1. CoCuAl (I4mm): DFT-r2SCAN unit cell volume 69.39 Å³, number of atoms in the cell 6